A (01-1)-oriented surface of α-gadolinium disilicate (terminated by 3 O over O) was studied in r²SCAN, where its filled surface states above valence top equals 0.31 eV, its empty surface states below conduction bottom equals 0.29 eV and its tensile surface stress averaged over directions equals 2.7 N/m.
A C substitutional on O in a-Hf18.18Si18.18O45.45N18.18 (mean over sites) was studied in HSE (remark: this method failed its lab check in oxides; a learned potential made the glass), where its effective correlation energy U (charge +1) equals 0.18 eV, its effective correlation energy U (charge 0) equals 0.05 eV and its effective correlation energy U (charge -1) equals 0.37 eV.
BaMgCu (I4/mmm, No. 139) was studied in r²SCAN, where its mean Bader basin volume (Ba) equals 40.4 Å³, its mean Bader basin volume (Mg) equals 10.9 Å³ and its mean Bader basin volume (Cu) equals 42.7 Å³.
The 193Ir Mössbauer spectrum of Y7Ir2Bi2 (Imm2) was studied in r²SCAN, where its isomer shift against Ir metal (Ir) equals 2.22 mm/s.
Within r2SCAN+rVV10, BaSr3Ir (Cmc2_1, No. 36) is found to have a plasma frequency of 1.91 eV, a rms Fermi velocity of 3.38 ×10⁵ m/s, a resistivity times mean free path of 47.1 ×10⁻¹⁶ Ω m², a lowest plasma frequency of 1.79 eV, a highest plasma frequency of 2.11 eV and a resistivity times mean free path along best axis of 36.5 ×10⁻¹⁶ Ω m².
Cd4ZnS5 (R3m, No. 160) was studied in r2SCAN with spin-orbit coupling, where its share of Rashba's pattern in the conduction edge's spins in r2SCAN equals 0.00 % and its valley splitting of the valence edge in r2SCAN equals 0.000 meV.
A (0001)-oriented surface of InZr4N3 (P6_3/mmc, No. 194) (terminated by In over Zr and, on the other side, terminated by Zr over N, Zr and N) was studied in r²SCAN, where its mean surface energy equals 1.88 J/m² and its mean tensile surface stress averaged over directions equals 1.9 N/m.
Li3Ga6N7 (R-3m, No. 166) was studied in HSE, where its volume equals 10.5 Å³/atom.
Zn3TeSe2 (I2_12_12_1, No. 24) was studied in r²SCAN, where its onset of strong absorption (10 per μm) equals 2.772 eV, its reflectance at 589 nm equals 30.52 %, its refractive index at 589 nm equals 3.461, its extinction coefficient at 589 nm equals 0.159, its refractive index at 193 nm equals 1.579 and its extinction coefficient at 193 nm equals 2.246.
Within r2SCAN+D3(BJ), a nanosheet of PbMn2Br6 (C2/m, No. 12) (1 layer) is found to have a cleavage energy of 0.19 J/m2.
VW2CN2 (C2, No. 5) (at 10 GPa) was studied in LDA, where its density of states within about 0.2 eV of the Fermi level equals 0.338 states/eV per atom.
Within r²SCAN, Mg4RhCu (I422, No. 97) is found to have a mean Bader charge (Mg) of 1.39 e, a mean Bader charge (Rh) of -3.67 e and a mean Bader charge (Cu) of -1.88 e.
Within r²SCAN, NaSc3C (Pm-3m, No. 221) (no spin) is found to have a density of 2.75 g/cm³ and a states at Fermi level of 1.082 per eV per atom.
La2ScPd4Sb3 (P-4m2) was studied in r²SCAN, where its energy of formation equals -1.03 eV/atom.
A (10-10)-oriented surface of Sc3InN2 (P6_3/mmc, No. 194) was studied in r²SCAN, where its surface energy equals 1.31 J/m2.
Within r²SCAN, MnCuZn2 (Fm-3m, No. 225) is found to have a site moments (Mn) of 3.77 μB and a site moments (Zn) of -0.03 μB.